Calculated properties

## AlBNSb (space group P-6m2)
PET-MAD-S 1.6+D3(BJ) (machine-learned potential) results
volume of the unit cell: 80.48 Å³
number of formula units Z: 1

## BeCSnTe (space group I212121)
DFT-PBEsol results
unit-cell volume (16 atoms): 303.7 Å³